MACE-MPA-0 (machine-learned potential) gives Rb2Li2SiO4 [C2/m] a volume of the conventional unit cell of 224.2 Å³ and a number of formula units Z of 2. r2SCAN+rVV10 gives RaCeAgSe3 [Cmcm] a cell volume of 698.4 Å³ and a number of atoms in the cell of 24. DFT-PBEsol gives PtGaAl [R-3m] a cell volume V (hexagonal axes, Z = 6) of 310.6 Å³. SevenNet-l3i5 (machine-learned potential) gives K2Sr8Si3S5 [Fmm2] a volume of the conventional unit cell of 2144 Å³ and a number of atoms in the cell of 72. DFT-r2SCAN gives MnCo2Ir [Cmcm] a unit-cell volume (16 atoms) of 203.2 Å³ and a volume per atom of 12.70 Å³. DFT (LDA) predicts that B1 CaO has a unit-cell volume of 104.4 Å³ and a number of formula units Z of 4. DFT-r2SCAN gives Sc8CSe3S3 [R-3m] a unit cell volume (hexagonal axes, Z = 3) of 873.0 Å³. DFT-PBE gives AgCuO2 [C2/m] a unit cell volume (Z = 2) of 106.9 Å³. DFT-r2SCAN predicts that AgSi2P3 [Cc] has a unit cell volume of 464.9 Å³, a number of formula units Z of 4 and a volume per atom of 19.37 Å³. DFT-PBEsol gives TaNi5Zn2 [I4/mmm] a unit cell volume of 187.0 Å³, a number of formula units Z of 2 and a volume per atom of 11.69 Å³. DFT-r2SCAN predicts that Ni2Pd3 [P4132] has a unit-cell volume (20 atoms) of 267.2 Å³. DFT-HSE06 predicts that CsScS2 [R3m] has a unit cell volume (hexagonal axes, 12 atoms) of 310.9 Å³ and a volume per atom of 25.91 Å³. r2SCAN+rVV10 predicts that InGaSb2 [P4/mmm] has a unit cell volume of 103.2 Å³, a number of formula units Z of 1 and a volume per atom of 25.80 Å³. DFT-r2SCAN predicts that Cu7Al3 [C2/m] has a unit-cell volume of 245.0 Å³, a number of formula units Z of 2 and a volume per atom of 12.25 Å³. DFT-PBEsol gives Mg3HgSe2Te2 [Amm2] a conventional cell volume of 481.3 Å³ and a number of formula units Z of 2. DFT-r2SCAN predicts that ScHf2Zr4 [R-3m] has a unit cell volume (hexagonal axes) of 490.2 Å³, a number of formula units Z of 3 and a volume per atom of 23.34 Å³.